PSe3Cl (space group P21) / r²SCAN+rVV10 / volume of the conventional unit cell (10 atoms) 293.7 Å³
beta-CuCNS (space group R3m) / HSE06 / volume of the conventional unit cell (hexagonal axes) 216.8 Å³ / number of atoms in the cell 12
GeS (space group P4/nmm) / r²SCAN+rVV10 / volume of the conventional unit cell (4 atoms) 82.69 Å³
C$_3$Sn$_2$Zn$_2$ (space group R3m) / PET-OMat-S (machine-learned potential) / volume of the conventional unit cell (hexagonal axes) 311.9 Å³ / number of atoms in the cell 21
Fe$_3$Ni (space group Immm) / EAM (force field) / volume of the conventional unit cell (8 atoms) 93.25 Å³
Ag2ZnTiTe4 (space group I-4) / HSE06 / volume of the conventional unit cell 497.7 Å³ / number of atoms in the cell 16
C$_3$NbRu$_2$Ta (space group P$\bar{1}$) / HSE06 / volume of the conventional unit cell (14 atoms) 163.0 Å³
GdNi (space group Cmcm) / rev-vdW-DF2 / volume of the conventional unit cell (8 atoms) 160.5 Å³
GaGe2InTe5 (space group P3m1) / rev-vdW-DF2 / volume of the conventional unit cell (Z = 1) 254.1 Å³ / volume per atom 28.24 Å³
ordered Sr$_{0.5}$Ca$_{0.5}$Bi$_2$O$_4$ (space group Cm) / r²SCAN+D4 / volume of the conventional unit cell (28 atoms) 492.6 Å³
Ba$_3$CuZn$_3$ (space group Imm2) / r²SCAN+rVV10 / volume of the conventional unit cell 434.0 Å³ / number of atoms in the cell 14
O$_5$SiW (space group I4mm) / CHGNet 0.3.0 (machine-learned potential) / volume of the conventional unit cell (14 atoms) 210.9 Å³
Hf$_2$MnRu (space group Fm$\bar{3}$m) / rMS-RPBEl / volume of the conventional unit cell (Z = 4) 258.0 Å³ / volume per atom 16.13 Å³
BrGdI$_2$ (space group C2/m) / r²SCAN+rVV10 / volume of the conventional unit cell 662.1 Å³ / number of formula units Z 4
Ca$_8$CoPt (space group Fm$\bar{3}$m) / PBEsol / volume of the conventional unit cell (Z = 4) 1340 Å³
LaNi$_2$Si (space group Cmcm) / r2SCAN / volume of the conventional unit cell (Z = 4) 274.9 Å³ / volume per atom 17.18 Å³
WTe (space group P63/m) / r²SCAN+rVV10 / volume of the conventional unit cell 327.2 Å³ / number of atoms in the cell 12
C$_{15}$H$_8$N$_2$OS (space group P2$_1$) / r²SCAN+rVV10 / volume of the conventional unit cell (54 atoms) 584.3 Å³
CoCu$_4$Sr (space group P$\bar{6}$m2) / r2SCAN / volume of the conventional unit cell 93.43 Å³ / number of formula units Z 1 / volume per atom 15.57 Å³
Nb4N2O (space group P-6m2) / PBEsol / volume of the conventional unit cell (7 atoms) 86.74 Å³
ScLuO3 (space group P3m1) / PBEsol / volume of the conventional unit cell 57.73 Å³ / number of atoms in the cell 5
C$_6$F$_5$Sr$_3$ (space group P$\bar{6}$m2) / r2SCAN / volume of the conventional unit cell 169.8 Å³ / number of atoms in the cell 14
Cd4STe3 (space group Cm) / r²SCAN+SOC / volume of the conventional unit cell 520.3 Å³ / number of formula units Z 2
B$_3$Ba$_3$F$_3$Mg$_2$O$_9$Zn (space group R3) / SevenNet-l3i5 (machine-learned potential) / volume of the conventional unit cell (hexagonal axes) 888.0 Å³ / number of atoms in the cell 63
BeC$_2$Ca (space group Amm2) / r2SCAN / volume of the conventional unit cell 93.92 Å³ / number of formula units Z 2 / volume per atom 11.74 Å³
UIBrF (space group R3m) / r²SCAN+rVV10 / volume of the conventional unit cell (hexagonal axes) 340.8 Å³ / number of atoms in the cell 12 / volume per atom 28.40 Å³
K$_3$NaSe$_2$ (space group Ibam) / r²SCAN+rVV10 / volume of the conventional unit cell 767.5 Å³ / number of formula units Z 4
CuZn3InS5 (space group C2221) / r2SCAN / volume of the conventional unit cell (Z = 4) 807.6 Å³
ClLaO$_2$Pb (space group P4/nmm) / r²SCANh / volume of the conventional unit cell (10 atoms) 201.6 Å³
HfIn (space group R-3m) / r2SCAN / volume of the conventional unit cell (hexagonal axes, Z = 3) 133.3 Å³ / volume per atom 22.21 Å³
O$_{11}$Ta$_{12}$ (space group P4/mmm) / r2SCAN / volume of the conventional unit cell (Z = 1) 295.3 Å³
Fe$_3$PbSb$_2$ (space group P$\bar{6}$m2) / MACE-MPA-0 (machine-learned potential) / volume of the conventional unit cell 115.3 Å³ / number of atoms in the cell 6